Simulation summary

r²SCAN predicts that La2PdCuGe6 in P4mm, no. 99 has a density of 7.35 g/cm^3, an energy above the lowest-energy combination of other phases of 48 meV per atom, an atomisation energy per atom of 4.49 eV atom⁻¹ and a N(EF) of 0.28 per eV per atom.
r²SCAN gives EuIr2GeAs in I4mm a density of 12.27 g/cm^3, an atomisation energy per atom of 5.37 eV atom⁻¹ and a N(EF) of 0.45 per eV per atom.
r²SCAN gives Li2ReO3 in R-3c, no. 167 a maximum local magnetic moment of 1.27 μB, a saturation magnetic polarisation Js of 0.00 T and a lowest energy among non-FM spin configurations, referenced to FM of -302 meV per magnetic atom.
LDA (VWN) gives Sc6Se2Te7 in C2/m, no. 12 a calculated band-gap energy of 0.57 eV.
VASP (PBEsol with hybrid band edges) gives CuBr, doped with 10^19.4 cm⁻³ Li, grown at 200 °C with anion share 1 and 10^−3 bar of hydrogen, annealed at 200 °C (remark: hydrogen from H2 or its compound with the anion, whichever gives it the lower chemical potential) a decimal logarithm of the hole number density per cubic centimetre of 15.55, a compensating charge density (log10 of the value in cm⁻³) of 19.28 and a solute supersaturation Δμ of -0.241 eV.
r²SCAN gives Tc5Pt4B3 in P3m1, no. 156 a density of 14.26 g/cm^3, an energy above the lowest-energy combination of other phases of 137 meV per atom, an atomisation energy per atom of 6.25 eV atom⁻¹ and a N(EF) of 0.90 per eV per atom.
r²SCAN predicts that Sr2Rh2Sn in Fdd2, no. 43 has a G of 21 GPa and an elastic modulus (E) of 56 GPa.
r²SCAN gives β-PbO2 in P42/mnm a heat of formation of -1.00 eV atom⁻¹. As measured, it has a formation enthalpy of -276.6 kJ/mol (β, tetragonal, 298 K).
DD-r2SCANH with spin-orbit coupling gives Rb2MgH2F2 in I4/mmm a calculated band-gap energy of 6.53 eV.
HSE predicts that ilmenite-type CuVO3 in R-3, no. 148 has a calculated smallest valence-to-conduction band separation at the same k-point of 1.48 eV.
PBE, from the optical spectrum gives cubic SrNbO3 (wavelength: 633, thickness: 10) a Drude plasma frequency of 4.71 eV.
r²SCAN predicts that cubic potassium magnesium chloride has a 1/α at 30.4 nm (TDDFT) of 111.5 nm, a 1/α at 58.4 nm (TDDFT) of 11.7 nm, a reflectivity at 30.4 nm (TDDFT) of 0.47 %, a reflectivity at 58.4 nm (TDDFT) of 6.7 % and a ratio of the absorption depth at 30.4 nm to that at 58.4 nm of 9.5.
r2SCAN+rVV10 gives K2AgVO5 in P2_1/m, no. 11 a heat of formation of -1.79 eV atom⁻¹.
r²SCAN gives beta-Li3PO4 in Pmn21 an ε∞ of 2.44, a frequency of the softest optical mode at the Brillouin-zone center of 164 cm^-1 and a highest phonon frequency at Γ with the non-analytical term correction of 1138 cm^-1.
r2SCAN+rVV10 predicts that lithium orthoborate in Pnma, no. 62 has a G of 25 GPa and an elastic modulus (E) of 66 GPa.
HSE predicts that Cs3Pb2F9 in R3m has a calculated band-gap energy of 2.93 eV.
GGA-PBEsol gives ThSnSe in P4/nmm, no. 129 a resistivity of a square wire of width 8 nm at 300 K of 31.4 μΩ-cm.
rev-vdW-DF2 predicts that LiClO4 in Cmcm has a density of 2.56 g/cm^3. When LiClO4 (orthorhombic, Pnma) is measured, the density is 2.428 g/cm³.
GGA-PBEsol predicts that calcium magnesium nitride in P-3m1, no. 164 has a lowest ω_opt(Γ) (< 0 if imaginary) of 184.4 cm^-1.
r2SCAN, for the best-conducting or the mean polarisation gives CaAu6Ge2 in P4/mmm, no. 123 (remark: above a zero of ε1 at 1.62 eV that is too damped to count) an energy of the first plasmon for the polarisation of highest conductivity or averaged over polarisations of 11.03 eV.
GGA-PBE gives LiPtAl2O4 in P-3m1 a density of 7.01 g/cm^3, an energy above the lowest-energy combination of other phases of 29 meV per atom, an atomisation energy per atom of 5.63 eV atom⁻¹ and a N(EF) of 0.07 per eV per atom.
r2SCAN+rVV10 predicts that Tl5Tm2Bi3Te10 in P2/m, no. 10 has a volume of 34.1 Å³/atom.
r²SCAN gives Na4SiO4 in P-1 a density of 2.69 g/cm^3, an energy above the lowest-energy combination of other phases of -71 meV per atom and an atomisation energy per atom of 4.54 eV atom⁻¹. In experiments on it, the density is 2.5 g/cm³.
r²SCAN predicts that K2LaS4Br in I-42d has a net spin moment of 0.00 μB/atom.